Computed values

B2CO [Pm, no. 6]; r2SCAN meta-GGA; cell volume: 28.36 Å³; number of formula units Z: 1
Mg2Cu3Ga [P4_132, no. 213]; r2SCAN meta-GGA; cell volume: 348.2 Å³; number of atoms in the cell: 24; volume per atom: 14.51 Å³
Mn2Fe4Ga2C [P4/mmm, no. 123]; r2SCAN meta-GGA; cell volume: 108.7 Å³; number of formula units Z: 1
TiW2Al [Fm-3m, no. 225]; MACE-MPA-0 (machine-learned potential); cell volume (Z = 4): 249.1 Å³
Na2BaSbH [P4/mbm, no. 127]; r2SCAN+rVV10; cell volume (Z = 2): 269.9 Å³
chromium(III) oxide chloride [Pmmn, no. 59]; revPBE+D3; cell volume: 94.32 Å³; number of atoms in the cell: 6
Sn2S3Se [Cm, no. 8]; PET-MAD-S 1.6+D3(BJ) (machine-learned potential); cell volume (12 atoms): 284.7 Å³; volume per atom: 23.73 Å³
Co2Rh [P-3m1, no. 164]; r2SCAN+rVV10; cell volume (Z = 1): 35.88 Å³; volume per atom: 11.96 Å³
Zr4Mn2Ir4NiPtAl4 [I-42m]; r2SCAN meta-GGA; cell volume (32 atoms): 488.6 Å³; volume per atom: 15.27 Å³
Re2WMoTe8 [Pm, no. 6]; PBE+D3(BJ); cell volume (12 atoms): 291.3 Å³
Hf2Zr2N3 [R3m, no. 160]; r2SCAN meta-GGA; cell volume (hexagonal axes, 21 atoms): 283.5 Å³
Gd2Y2O4TeF2 [I4/mmm, no. 139]; HSE06 hybrid DFT; cell volume (Z = 2): 359.9 Å³; volume per atom: 16.36 Å³
HfTiAu2 [C2/m, no. 12]; DFT (PBEsol) (remark: doubtful: it relaxed to a cell whose proportions differ from the given one's by over 8%); cell volume: 283.9 Å³; number of formula units Z: 4
ScSbSeTe2 [R3m, no. 160]; PBE+D3(BJ); cell volume (hexagonal axes): 416.1 Å³; number of atoms in the cell: 15
V8Ru [I4/mmm, no. 139]; MACE-MPA-0 (machine-learned potential); cell volume: 241.3 Å³; number of atoms in the cell: 18
TaVGe [P4/nmm, no. 129]; MACE-MPA-0 (machine-learned potential); cell volume (Z = 2): 90.97 Å³
Hg2SeTe [Pmmn, no. 59]; SevenNet-l3i5 (machine-learned potential); cell volume: 215.8 Å³; number of formula units Z: 2
monoclinic scandium oxide fluoride [P2_1/c, no. 14]; PET-OMAD-S (machine-learned potential); cell volume (12 atoms): 135.8 Å³; volume per atom: 11.32 Å³
In3Ga4N6As [Cm]; PET-OMat-S (machine-learned potential); cell volume (28 atoms): 418.3 Å³
half-Heusler MgCuSn; DFT (PBEsol); cell volume (12 atoms): 233.2 Å³
HfTiIr2Cu2Ga2 [P-4m2, no. 115]; DFT (PBEsol); cell volume: 115.5 Å³; number of formula units Z: 1
UNi2In [Fm-3m, no. 225]; r2SCAN meta-GGA; cell volume: 273.6 Å³; number of atoms in the cell: 16
Cu3Al5 [P-6m2]; rSCAN; cell volume (8 atoms): 111.8 Å³; volume per atom: 13.98 Å³
Ta5Fe [C2/m, no. 12]; r2SCAN meta-GGA; cell volume: 202.1 Å³; number of formula units Z: 2